Computed values

formula & space group & system & functional & remark & result \\
\hline
HfO4Sn & No. 15 & - & r2SCAN & - & crystallographic density Dx 8.825 g/cm3; avg. NN distance rNN 2.026 angstrom; unit-cell edge length a 6.840 angstrom; cell parameter along the b axis 10.55 angstrom; unit cell dimension c 5.047 angstrom; lattice parameter β (conventional cell) 131.7 ° \\
cementite (triiron carbide) & - & - & r2SCAN+rVV10 & - & atomisation energy per atom 5.48 eV atom⁻¹ \\
GaIr2W & No. 123 & - & PBEsol & - & ΘD (elastic) 367.2 K \\
Ge6Mn6Nb & No. 191 & - & r2SCAN+DMFT at 600 K with a fixed double counting, paramagnetic & - & paramagnetic DMFT band gap 0.0 eV; largest equal-time local moment ⟨m_z²⟩^(1/2) from dynamical mean-field theory (DMFT) 2.50 μ_B; max. long-lived local moment mz (DMFT, PM phase) 1.72 μ_B \\
F6LuNi & No. 12 & - & r2SCAN+U & - & ΔHf -3.06 eV atom⁻¹ \\
NbRh2 & No. 227 & - & rSCAN & doubtful: it includes the strain energy of another functional's geometry & ΔHf -0.19 eV atom⁻¹ \\
AuGeP & R3m & - & r2SCAN & - & electron effective mass for density of states calculations 0.60 m0; Nc at room temperature 1.2e+19 cm⁻³; energy of the next conduction band above the lowest one 1.79 eV; hole effective mass 0.34 m0; valence-band density-of-states effective mass 0.96 m0; effective DOS Nv (T = 300 K) 2.3e+19 cm⁻³ \\
B2CPt2Sr & No. 139 & - & r2SCAN & - & shear modulus G 76.7 GPa; elastic modulus (E) 201 GPa; Poisson's ratio σ 0.31; crystallographic density Dx 10.5 g/cm3; bulk modulus B 179 GPa; Ranganathan–Ostoja-Starzewski anisotropy index 0.75 \\
Pt3SSe3Te2 & No. 8 & (001) biaxial strain, ε∥ = +2%, ε⊥ = 0 & HSE06 & - & density of states within about 0.2 eV of the Fermi energy 0.219 states/eV per atom \\
Co4SbAs3S4 & P1 & - & r2SCAN+rVV10 & doubtful & hole effective mass (harmonic mean over directions) 0.533 m0 \\
CuNb4Sn & No. 97 & - & r2SCAN & without LO-TO splitting & maximum zone-center phonon frequency (no LO-TO splitting) 291 cm⁻¹ \\
In2Se3 (diindium triselenide) & No. 9 & Se vacancy (V_{Se}), 4a site, fractional coordinates 0.12, 0.42, 0.35, growth limit where the defect forms most readily & r2SCAN+rVV10 with HSE06 band edges & - & energy of defect formation with the Fermi level at the gap centre 0.55 eV \\